Mn2 W1 in Fd-3m, No. 227; HSE; volume of the unit cell (24 atoms) 286.6 Å³
S3 Sc2 in Immm, No. 71; PET-OMAD-S (machine-learned potential); volume of the conventional unit cell (Z = 2) 207.0 Å³; volume per atom 20.70 Å³
Li2 O7 P2 V1 in P-1, No. 2; r2SCAN+U; unit cell volume 263.0 Å³; number of atoms in the cell 24; volume per atom 10.96 Å³
La2O3 in R-3; BEEF-vdW; volume of the conventional unit cell (hexagonal axes) 577.9 Å³; number of formula units Z 6
Bi1 F1 O3 S1 in P21/m, No. 11; SevenNet-0 (machine-learned potential); unit cell volume 212.1 Å³; number of atoms in the cell 12; volume per atom 17.68 Å³
In2AlAs2Sb in Imm2; BEEF-vdW; unit cell volume 362.0 Å³; number of formula units Z 2
ordered Ba0.5Sr0.5O in P-6m2, No. 187; r²SCAN; cell volume (4 atoms) 74.76 Å³; volume per atom 18.69 Å³
Fe5 Pt3 in C2/m, No. 12; SevenNet-0 (machine-learned potential); cell volume (16 atoms) 215.2 Å³